Within r2SCAN, monazite-type strontium selenate is found to have an E above hull of 0.0 meV per atom, a cohesion energy of 4.47 eV atom⁻¹ and a ρ of 4.38 g/cc. Measurements on it find a density of 4.23 g/cm³ (monoclinic).
Within r2SCAN+rVV10, monoclinic PtSeS in C2/m, No. 12 (evaluated at temperature T = 300 K) is found to have an a-axis lattice thermal conductivity of a single 100 nm grain of 1.5 W m-1 K-1, a lattice thermal conductivity along the b axis within a single 100 nm grain of 31 W m-1 K-1 and a c-axis lattice thermal conductivity of a single 100 nm grain of 25 W m-1 K-1.
Within PBEsol, La2PtSe in R-3m is found to have a compression modulus of 71 GPa.
Within r2SCAN, against HSE06's band edges, vanadium at the Y position in cubic pyrochlore yttrium pyrogermanate is found to have a donor level below the CBM of 2.73 eV, an acceptor transition level relative to the valence band maximum of 4.11 eV and a depth ΔE of the deepest defect level from the closer of E_c and E_v of 2.46 eV.
orthorhombic hafnium disilicide in Fddd, No. 70 was studied in r2SCAN, where its stiffness matrix element C44 equals 77.0 GPa, its stiffness matrix element C55 equals 109 GPa and its stiffness matrix element C66 equals 102 GPa.
Within r2SCAN+U, 2H-AgCoO2 in P63/mmc is found to have a relative change in cell parameter a (%) for a relative volume change of 1% of 0.39 and an axial strain ε_c (%) at a volume strain of 1% of 0.23.
C2/c GdNbO4(010) on C2/c NdNbO4(010) was studied in r2SCAN+rVV10 with HSE06 band edges (remark: 4f levels left out), where its ΔE_v (GdNbO₄ relative to NdNbO₄) equals -0.139 eV and its ΔE_c (GdNbO₄ relative to NdNbO₄) equals -0.137 eV.
hexagonal CrMoSe₄ in P-6m2, No. 187 (evaluated at temperature T = 300 K) was studied in r2SCAN+rVV10 (remark: metallic, and in good metals electrons carry most of the heat; the lattice part leaves out scattering by electrons, so may be too high), where its lattice thermal conductivity (κ_l) along [100] equals 40 W m-1 K-1, its κ_ph ∥ b equals 40 W m-1 K-1 and its lattice thermal conductivity along [001] equals 1.1 W m-1 K-1.
Within r2SCAN, Pd2GaAl2 in P-3m1 is found to have a formation energy from the elements of -0.71 eV atom⁻¹.
Within HSE06, tetragonal hafnium tetrafluoride in I4/mmm, No. 139 is found to have a calculated band-gap energy of 7.36 eV.
Within r2SCAN, Ba6Sr3Pt in Cmcm is found to have a DOS at the Fermi level (SOC included) of 0.81 per eV per atom.
Within r2SCAN+rVV10, orthorhombic Tl₃AtBr₂ in Immm, No. 71 is found to have an electric field gradient (EFG) V_zz at astatine nuclei of -6.21 ×10²¹ V/m², an EFG asymmetry parameter η at the At site of 0.82, an electric field gradient (EFG) V_zz at bromine nuclei of 1.10 ×10²¹ V/m², an EFG asymmetry parameter η at the Br site of 0.55, an absolute value of the nuclear quadrupole coupling constant of bromine of 8.22 MHz and a maximum bromine nuclear quadrupole resonance (NQR) frequency of 4.32 MHz.
tetragonal Cu₂Ni₂InSb in P-4m2, No. 115 (superlattice period 2 + 2) was studied in M06-SX, where its calculated band-gap energy equals 0.00 eV.
rhombohedral Mn₃Te₈ in R-3, No. 148 was studied in r2SCAN+rVV10, where its abs(m_spin) on Mn (SOC) equals 4.25 μB and its spin contribution to the total magnetic moment with SOC equals 13.00 μB per formula unit.
Within Boltzmann equation in r2SCAN+rVV10, with Cu's mass set to 200, monoclinic Cu₆As₄S₉ in P2₁, No. 4 (temperature: 300, mass of: Cu, mass: 200.0) is found to have a wave-like tunneling fraction of the lattice thermal conductivity at room temperature from the Boltzmann transport equation in r2SCAN with the mass of one element altered of 10.26 %, a r2SCAN BTE 4ph share of heat-carrying phonon scattering at room temperature with mass substitution on one element of 8.0 %, a phonon mean free path at 50% cumulative lattice thermal conductivity at room temperature (BTE, r2SCAN, one element's mass changed) of 88.7 nm, a lattice thermal conductivity along the a axis at room temperature from the Boltzmann transport equation in r2SCAN with the atomic mass of one element changed of 1.78 W m-1 K-1, a r2SCAN lattice thermal conductivity κ_lat in the b direction at room temperature from the Boltzmann transport equation with one element's mass altered of 1.83 W m-1 K-1 and a r²SCAN Boltzmann transport lattice thermal conductivity κ_lat along c at room temperature with an artificial mass for one element of 1.59 W m-1 K-1.
tetragonal Cu₃InSb₂ in I4/mmm, No. 139 was studied in r2SCAN, where its mean density of states in a window of roughly ±0.2 eV centred on E_F equals 0.371 states/eV per atom.
Within r2SCAN, orthorhombic BaRhAl₂ in Pnma, No. 62 is found to have an avg. Bader charge (Ba) of 1.08 e, an avg. Bader charge (Rh) of -3.08 e and an avg. Bader charge (Al) of 1.00 e.
orthorhombic Pd₆Ag₂Au in Fmmm, No. 69 was studied in r2SCAN, where its avg. Bader charge (Pd) equals -0.03 e, its avg. Bader charge (Ag) equals 0.18 e and its avg. Bader charge (Au) equals -0.19 e.
tetragonal VCoNi₂ in I-4m2, No. 119 was studied in r2SCAN, where its Curie temp. equals 414 K, its mean-field critical temperature equals 594 K, its Curie–Weiss temperature equals -707 K and its total magnon bandwidth W_mag equals 475 meV.
Within HSE06, cubic CuTeSe in P2₁3, No. 198 is found to have a calculated band-gap energy of 0.00 eV. Experimentally, CuTeSe (phase not stated) has a band gap of 0 eV (a metal, no gap).
Within r2SCAN+rVV10, monoclinic K₂USb₂Se₆ in C2/m, No. 12 is found to have a mean Bader basin volume V_Bader of K of 22.4 Å3, a mean Bader basin volume V_Bader of U of 21.1 Å3, a mean Bader basin volume V_Bader of Sb of 22.3 Å3 and a mean Bader basin volume V_Bader of Se of 37.7 Å3.
MgZnO2 in R3m (at 4 GPa) was studied in r2SCAN (remark: doubtful: two programs disagree under PBEsol), where its birefringence Δn (n_e − n_o) equals -0.030.
trigonal La₃PTe₂ in P-3m1, No. 164 was studied in r2SCAN+rVV10, where its La-5d N(E_F) per eV per La atom equals 0.67, its La-4f N(E_F) per eV per La atom equals 0.13, its P-3p N(E_F) per eV per P atom equals 0.078, its Te-5s N(E_F) per eV per Te atom equals 0.003 and its Te-5p N(E_F) per eV per Te atom equals 0.068.
Within r2SCAN+U, HTB-FeF3 in Cmcm is found to have a net magnetization after relaxing the spin orientations of 0.00 T and a resultant moment per magnetic site with spin orientations relaxed of 0.00 μB.
rhombohedral CdZnAsCl in R3m, No. 160 was studied in r2SCAN+rVV10, where its formation energy from the elements equals -0.56 eV atom⁻¹.
Within r2SCAN, a neutral Hf interstitial in Hf3Zr3NbN8 in R-3m (30-atom cell) is found to have a maximum host-atom displacement Δr_max of 0.188 Å.
Within r2SCAN+rVV10, C12H13CuNO3 in P-1 is found to have an electron DOS effective mass of 24 m₀, an effective conduction band density of states (300 K) of 3e+21 per cm³, a spacing of the two lowest conduction bands in the spin channel of the CBM of 1.11 eV, an effective hole mass of 6.4 m₀, a DOS effective mass m*_DOS (holes) of 9.0 m₀ and a 300 K effective density of valence-band states N_V of 6.8e+20 per cm³.
Within r2SCAN, Ta4NiAl in P4/mcc is found to have a ρ of 13.70 g/cc, an energy relative to competing phases of 46 meV per atom, a cohesion energy of 6.91 eV atom⁻¹ and a D(E_F) of 0.70 per eV per atom.
the tetragonal Nb₄WGe₃ (100) surface in I4/mcm, No. 140 (thickness t = 10.0 Å) was studied in PET-OMat-S (machine-learned potential), where its surface energy per unit area equals 2.22 J m⁻².
orthorhombic silicon monoselenide in Pnma, No. 62 was studied in r2SCAN, where its formation energy from the elements equals 0.04 eV atom⁻¹.
Within r2SCAN, tetragonal aluminum tantalate in I4₁/a, No. 88 is found to have an electronic contribution to the dielectric constant of 4.66, a frequency of the lowest Γ-point optical mode of 168 1/cm, a highest phonon frequency at Γ with the non-analytical term correction of 892 1/cm and a mean infrared-active phonon frequency of 246 1/cm.
Zn3V2TeO10 in P21/c was studied in r2SCAN, where its frequency of the highest polar LO mode equals 1049 1/cm.